First-principles data

Within DFT (r2SCAN), LuSeO3F (P21/m) is found to have a lowest Γ-point phonon frequency excluding acoustic modes (imaginary reported as negative) of 47.36 cm⁻¹.

Y2MnSnO6 (R3) was studied in r²SCAN+U, where its average on-site plus induced spin moment μs per Mn equals 5 Bohr magnetons.

Within r²SCAN+rVV10, KBiP2Se6 (P21) is found to have a single-axis rms displacement u_rms (K, 298 K) of 0.173 Å, a single-axis rms displacement u_rms (Bi, 298 K) of 0.155 Å, a single-axis rms displacement u_rms (P, 298 K) of 0.118 Å and a single-axis rms displacement u_rms (Se, 298 K) of 0.137 Å.

Within DFT (r2SCAN), TaNi2B2 (Cmc2_1) is found to have an average Bader volume per Ta atom of 11.9 Å³, an average Bader volume per Ni atom of 10.0 Å³ and an average Bader volume per B atom of 8.2 Å³.

C9H8N2O (P-1) was studied in r²SCAN+rVV10, where its electron density-of-states effective mass equals 6.1 m0, its CB effective density of states at 300 K equals 3.7e+20 cm⁻³, its energy difference between the first and second conduction bands equals 0.00 eV, its effective mass (holes) equals 2.6 m0, its hole DOS mass mdh equals 3.1 m0 and its effective density of states at the valence band edge at 300 K equals 1.4e+20 cm⁻³.

Within Hartree-Fock, MgZnCdSnSe4 (I-4) is found to have an average volume per atom of 31.2 Å³/atom.

Within DFT (r2SCAN), LaPdCuSi2 (I-4m2) (remark: metallic, and in good metals electrons carry most of the heat) is found to have a bulk/shear modulus ratio of 1.86, a longitudinal speed of sound of 5.52 km/s, a transverse wave speed cT of 3.09 km/s, an average speed of sound of 3.44 km/s, a Debye temperature θD of 392 K and a minimal lattice thermal conductivity (k_min) of 0.96 W m⁻¹ K⁻¹.

Hg6SSe2Te3 (Pmm2) was studied in Stillinger-Weber (force field), where its average volume per atom equals 30.2 Å³/atom.

Within DFT (PBEsol), CoAuP (P4/nmm) (remark: doubtful: the cell is unstable against strain in DFT) is found to have an elastic constant C11 of 5.91 GPa, an elastic constant C12 of 321.2 GPa, an elastic constant C13 of 161.5 GPa, an elastic constant C33 of 255.5 GPa and an elastic constant C44 of -67.37 GPa.

Within r²SCAN+rVV10, Rb2OsBr5Cl (I4mm) is found to have a basal-plane hole effective mass of 1.4 m0.

BaAg2Te2 (Pnma) was studied in DFT (r2SCAN), where its average volume per atom equals 30.4 Å³/atom.

MoAs23Te12Se24 (Pm) was studied in vdW-DF-cx (remark: the magnetic order is undecided), where its site magnetic moment (max.) equals 1.69 Bohr magnetons, its spontaneous magnetization equals 0.02 T and its abs(P(EF)) equals 37 %.

AgAuZn (P6_3/mmc) was studied in DFT (r2SCAN), where its ρλ product along the least favorable axis equals 9.89 ×10⁻¹⁶ Ω m².

Within r²SCAN+rVV10, Au(100) on a BiOBr(001) substrate is found to have a minimum interfacial distance of 3.02 Å and an interface dipole (ID) of 0.313 eV.

Within r²SCAN+rVV10, Ca3SnI8 (R-3m) is found to have a principal component of the electric field gradient at the calcium site of 0.19 ×10²¹ V/m², a ηQ(Ca) of 0.56, a Ca NQCC (absolute value) of 0.188 MHz, a highest NQR transition frequency for Ca of 0.039 MHz, a principal component of the electric field gradient at the tin site of 0.34 ×10²¹ V/m² and a ηQ(Sn) of 0.00.

BaEr2Se4 (Pnma) (300 K) was studied in r²SCAN+rVV10, where its lattice thermal conductivity κL of an individual 100 nm crystallite along the a axis equals 1.2 W m⁻¹ K⁻¹, its phonon thermal conductivity in the b direction inside one 100 nm grain equals 2.8 W m⁻¹ K⁻¹ and its κL along c in a single 100 nm grain equals 1.3 W m⁻¹ K⁻¹.

6H-SiC(000-1) covered by Sc3CoC4 was studied in r²SCAN with HSE06 band edges (remark: this method failed its lab check), where its electron Schottky barrier equals 0.83 eV and its hole Schottky barrier equals 2.08 eV.

Within DFT (r2SCAN), K3HgZn2F9 (P-3m1) is found to have a calculated band gap Eg of 2.71 eV.

Tc3Se4I (P21/c) was studied in r²SCAN+rVV10, where its CB effective mass me* at 27° from the a* direction equals 1.2 m0, its effective electron mass in the b direction equals 1.8 m0 and its electron mass 4° off the [10−1] direction equals 2.9 m0.

Within r²SCAN+U, Mn2IrO6 (Pnnm) is found to have a manganese 3d occupation number per atom of 4.8, a barycentre of the filled part of the Mn 3d band referenced to the Fermi energy of -4.76 eV, an iridium 5d occupation number per atom of 6.5, a barycentre of the filled part of the Ir 5d band referenced to the Fermi energy of -3.71 eV, an oxygen 2p occupation number per atom of 4.9 and a barycentre of the filled part of the O 2p band referenced to the Fermi energy of -4.26 eV.

Pd6Ag2B (Fm-3m) was studied in DFT (r2SCAN), where its enthalpy of formation equals -0.20 eV atom⁻¹.

Within r²SCAN with HSE06 band edges, an O vacancy (V_O) in MgSn2O3 (Pnma) (4c (0.09, 0.25, 0.05)) (remark: further charges may be stable) is found to have a ZPL position for electron capture by a center of charge +1 of 1.07 eV, a lattice relaxation energy for electron capture by the +1 charge state of 0.47 eV, an avg. phonon energy (e⁻ capture at q = +1) of 40 meV, a lower-bound Huang-Rhys factor for capture of an electron by the defect with charge +1 of 11.8, a classical NMP barrier (e⁻ capture, initial charge state +1) of 0.19 eV and an Eem (radiative e⁻ capture, initial charge +1) of 0.60 eV.

NaOCN (R3m) was studied in DFT (r2SCAN) (remark: signs depend on the cell's orientation), where its second-order NLO tensor element d33 equals 1.79 pm/V, its second-order NLO tensor element d31 equals 0.24 pm/V and its second-order NLO tensor element d22 equals -0.06 pm/V.

Sr2PtN2 (I4/mmm) was studied in DFT (r2SCAN), where its energy above the hull (EAH) equals 5 meV atom⁻¹, its cohesive energy per atom equals 4.53 eV atom⁻¹, its ρ_calc equals 6.93 g/cm3 and its formation energy with SOC equals -0.752 eV atom⁻¹.

CuMoF6 (I4/mmm) was studied in r²SCAN+U shifted to the HSE06 gap, where its static refractive index n(0) equals 1.55, its electronic contribution to the dielectric constant equals 2.40, its 589 nm refractive index equals 1.61, its Δn(λ → ∞) equals 0.067, its optical birefringence at 589 nm equals 0.120 and its direct absorption onset at α = 1 μm⁻¹ equals 2.40 eV.

Within DFT (r2SCAN), CaPtGa (P6_3/mmc) is found to have an average DOS within approximately ±0.2 eV of the Fermi level of 0.579 states/eV per atom, an isotropically averaged Drude plasma energy of 6.321 eV, an unscreened plasma energy in the basal plane of 6.854 eV, a c-axis unscreened plasma energy of 5.090 eV, a ρ0λ averaged over transport directions of 9.941 10⁻¹⁶ Ω m² and a basal-plane ρλ of 8.551 10⁻¹⁶ Ω m².

Within DFT (PBEsol), NaSrInF6 (P312) is found to have a lowest Γ-point phonon frequency excluding acoustic modes (imaginary reported as negative) of 72.32 cm⁻¹, an average electronic part of the relative permittivity of 2.121, a directionally averaged long-wavelength refractive index of 1.456 and a birefringence n∥ − n⊥ relative to the optic axis of -0.009.

Within PET-OMat-S (machine-learned potential), MgPd5Al2 (I4/mmm) is found to have an average volume per atom of 15.1 Å³/atom.

PdCoO2(01−12) with a Co(0001) overlayer was studied in r²SCAN+rVV10, where its ideal work of separation equals 2.60 J/m^2, its Wad (capped at 2γ_metal) equals 2.60 J/m^2, its contact angle equals 89 degrees and its equilibrium interfacial distance d0 equals 1.67 Å.

Within DFT (PBEsol), Lu5YO9 (P3m1) is found to have a bulk modulus B of 161 GPa.

Within DFT (r2SCAN), ScCo4Ga8 (I4/mmm) is found to have a Co NQCC (absolute value) of 6.60 MHz and a highest NQR transition frequency for Co of 1.41 MHz.

Within DFT (r2SCAN), Y3Al2Sn4 (C2/m) is found to have an yttrium 4d occupation number per atom of 2.1, a barycentre of the filled part of the Y 4d band referenced to the Fermi energy of -2.47 eV, an aluminum 3p occupation number per atom of 2.1, a barycentre of the filled part of the Al 3p band referenced to the Fermi energy of -3.98 eV, a tin 5s occupation number per atom of 1.3 and a barycentre of the filled part of the Sn 5s band referenced to the Fermi energy of -7.66 eV.